Simulation summary

Q: What does r2SCAN+rVV10 give for UCuBr6 [C2]?
A: The effective density of valence states at 300 K is 4.8e+20 per cm³, the distance to the next valence band of its spin is 0.35 eV and the distance to the valence top of the other spin is 0.05 eV.

Task: estimate the r2SCAN+U result for CoW3P6O24 [R3].
Answer: effective density of valence states at 300 K 2.4e+20 per cm³, distance to the next valence band of its spin 0.01 eV and distance to the valence top of the other spin 0.92 eV

Q: What does r²SCAN give for CuYb2Ge4O12 [P-1]?
A: The effective density of valence states at 300 K is 2e+20 per cm³, the distance to the next valence band of its spin is 0.24 eV and the distance to the valence top of the other spin is 0.21 eV.

Task: estimate the r2SCAN+U+rVV10 result for InV(BF4)F2 [P1].
Answer: effective density of valence states at 300 K 3.1e+21 per cm³, distance to the next valence band of its spin 0.17 eV and distance to the valence top of the other spin 1.23 eV

Q: What does r2SCAN+U+rVV10 give for CoCuBr4 [I-4]?
A: The effective density of valence states at 300 K is 1.7e+20 per cm³, the distance to the next valence band of its spin is 0.00 eV and the distance to the valence top of the other spin is 0.14 eV.

Q: What does r2SCAN+rVV10 give for C18H14CuN8 [P-1]?
A: The effective density of valence states at 300 K is 7.1e+20 per cm³, the distance to the next valence band of its spin is 0.17 eV and the distance to the valence top of the other spin is 0.16 eV.